Calculated properties

Formula	Symmetry	Case	Functional	Remark	Result
CHf2N4	P-3m1	electron self-trapping	DFT (r2SCAN)	no self-trapped carrier was found	trapping energy 0.00 eV
double perovskite Ba2O6SbY	-	electron self-trapping	DFT (r2SCAN)	-	trapping energy 0.74 eV; level below conduction band 2.21 eV; distortion energy 1.47 eV
stannite Cu2S4SnZn	-	electron self-trapping	DFT (r2SCAN)	no self-trapped carrier was found	trapping energy 0.00 eV
Se2Te	R-3m	self-localized hole	r2SCAN+rVV10	no self-trapped carrier was found	trapping energy 0.00 eV
Cu2MgSe3SiTe	Cm	self-localized hole	DFT (r2SCAN)	no self-trapped carrier was found	trapping energy 0.00 eV
2H β-CCuNS	-	self-localized hole	DFT (r2SCAN)	no self-trapped carrier was found	trapping energy 0.00 eV
HfOS	P213	self-trapped electron	DFT (r2SCAN)	no self-trapped carrier was found	trapping energy 0.00 eV
O5SiSrTi	C2/c	electron self-trapping	DFT (r2SCAN)	-	trapping energy 0.64 eV; level below conduction band 1.60 eV; distortion energy 0.96 eV; hopping barrier 0.17 eV